compound  symmetry  functional  result
Hf2Pt3Zn  P-3m1  r²SCAN  unit-cell volume 102.7 Å³; number of atoms in the cell 6; volume per atom 17.12 Å³
2H-CuAlO2  P63/mmc  MACE-MPA-0 (machine-learned potential)  unit-cell volume (Z = 2) 82.54 Å³
CaIn2GeCl6  R3  HSE  unit-cell volume (hexagonal axes) 897.8 Å³; number of formula units Z 3
KMn2Zn2As3  P4mm  HSE  unit-cell volume (Z = 1) 183.1 Å³
La2Pt4Zn5  Fmmm  r²SCAN  unit-cell volume (Z = 4) 838.2 Å³
CsInF3  R-3  r²SCAN  unit-cell volume (hexagonal axes, 30 atoms) 620.5 Å³
Ta3NbC4  P2/c  AM05  unit-cell volume 175.4 Å³; number of formula units Z 2
Ba2YNbO6  Fm-3m  GGA-PBEsol  unit-cell volume 596.5 Å³; number of atoms in the cell 40; volume per atom 14.91 Å³